Calculated properties

Crystal  Symmetry  System  Functional  Remark  Result
1T-Te2V  -  FM spin arrangement  r²SCAN+D3(BJ)  -  density of states within about 0.4 eV of the Fermi level 0.697 states/eV per atom; spin polarisation near the Fermi level 72.47 %; largest spin moment on one atom 1.524 μB
tetragonal Cu3NiZn4  P4/mmm  -  DFT-r2SCAN  -  states at the Fermi level 0.30 per eV per atom
In8Ga6Sn  R-3  -  DFT-r2SCAN  -  interband ε2 (0.5 eV) 214; interband ε2 (0.75 eV) 134; interband ε2 (1 eV) 95; interband ε2 (1.25 eV) 64; interband ε2 (1.5 eV) 47; interband ε2 (2 eV) 23
tetragonal Au4MnPd4  I4/mmm  -  DFT-r2SCAN  -  mean Bader charge (Mn) 1.09 e; mean Bader charge (Pd) -0.04 e; mean Bader charge (Au) -0.23 e
rhombohedral NiO24P6Sb2Ti3  R3  -  r²SCAN+U  -  other spins edge below the valence band top 2.47 eV; other spins edge above the conduction band bottom 0.04 eV
non-crystalline Si0.72Ca0.28O1.72  -  -  r²SCAN+rVV10  a learned potential made the glass; this method failed its lab check; its conductivities tend to be low  Allen-Feldman thermal conductivity at 300 K 0.817 W/(m K); thermal diffusivity at 300 K 0.430 mm²/s
monoclinic AuCl6PdTl  Cm  -  r²SCAN+rVV10 shifted to the HSE06 gap  -  refractive index at 589 nm (at 42° from a) 1.58; refractive index at 589 nm (along b) 1.94; refractive index at 589 nm (at 44° from c) 2.27
cubic Cr2Ir  Fd-3m  -  DFT (LDA)  -  lowest optical phonon at the zone centre (negative if imaginary) 139.8 cm⁻¹
orthorhombic Pt5Zn3  Cmmm  -1% strain applied along the [001] axis  DFT-PBEsol  -  theoretical band gap 0.00 eV
Rb2NbO2F3  Pnma  -  DFT-r2SCAN  -  volume 17.4 Å³/atom
tetragonal CCeSi2W2  P4/mmm  -  DFT-r2SCAN  -  interband ε2 (0.5 eV) 77; interband ε2 (0.75 eV) 47; interband ε2 (1 eV) 35; interband ε2 (1.25 eV) 27; interband ε2 (1.5 eV) 23; interband ε2 (2 eV) 21
orthorhombic Cs2N2O5  Ima2  -  r²SCAN shifted to the HSE06 gap  -  refractive index at long wavelengths 1.59; electronic permittivity 2.52; refractive index at 589 nm 1.61; birefringence at long wavelengths 0.124; birefringence at 589 nm 0.135; Abbe number 44
Zn2V3O8  P63mc  -  r²SCAN+U  -  gap slope with pressure -6.6 meV/GPa; theoretical gap slope with log volume 1.06 eV; theoretical least direct gap slope with log volume 1.29 eV; log moment slope with log volume 0.25; hydrostatic bulk modulus 160 GPa
CuNiP2O7  P-1  -  DFT-HSE06  -  theoretical least direct gap 3.96 eV
orthorhombic AuGa2La  Cmcm  -  DFT-r2SCAN  -  elastic constant (C11) 135 GPa; elastic constant (C12) 67.8 GPa; elastic constant (C13) 42.4 GPa; elastic constant (C22) 133 GPa; elastic constant (C23) 76.5 GPa; elastic constant (C33) 154 GPa
monoclinic CaClO  C2/m  -  PBEsol+D3  -  theoretical band gap 2.66 eV
Cr4RuPd  F-43m  -  DFT-r2SCAN  -  permittivity at 633 nm (ε1) 7.1; permittivity at 633 nm (ε2) 47
MgInBr3  Pnma  (010) surface, 5.9 Å film  r²SCAN+rVV10  -  surface electron affinity 2.79 eV
trigonal AgBr6NaPu  P-31c  -  r²SCAN+rVV10  -  effective density of valence states at 300 K 1.8e+20 per cm³; distance to the next valence band of its spin 0.00 eV; distance to the valence top of the other spin 0.10 eV
orthorhombic BaBiNa3Sb2Sr2  Amm2  -  DFT-r2SCAN  -  r2SCAN gap without the coupling 1.28 eV
orthorhombic Ba2IrO3  Immm  -  DFT-r2SCAN  -  electron phonon coupling lambda 0.08; three lowest branches share of lambda 11 %; superconducting temperature 0.00 K; superconducting temperature anisotropic 0.00 K; Sommerfeld coefficient with phonon enhancement 4.1 mJ/(K² mol of formula units); states of both spins at Fermi level 0.27 per eV per atom
tetragonal CuP2Si  I-42d  -  DFT-r2SCAN  -  wavelength (dip in reflectance) 580 nm; reflectance (dip in reflectance) 10 %
triclinic Ag2BaS3SeSi  P1  -  HSE06 + spin-orbit coupling  -  undoped carriers of each sign (900 K) 3.1e+14 per cm³
tetragonal Ce2RuZn4  P4/nmm  Ru-99 Mossbauer data  DFT-r2SCAN  -  isomer shift against Ru metal (Ru) -0.40 mm/s; quadrupole coupling (Ru) 1.66 mm/s; field gradient Vzz (Ru) 21.4 ×10²¹ V/m²; field gradient's asymmetry (Ru) 0.01